Computed values

## scandium bismuth telluride Sc5BiTe4 (Immm)
BLYP results
atomic volume: 27.6 Å³ per atom